orthorhombic Al1 B1 V1 (Cmcm) by r2SCAN meta-GGA → formation energy -0.6 eV per atom